DFT results

[DFT (r2SCAN)] Y4TaN5 [I4]: energy released on reaction with solid Cu = 0.00 eV per Cu atom, mass of Cu taken up in step 1 relative to initial sample mass = 0.0 %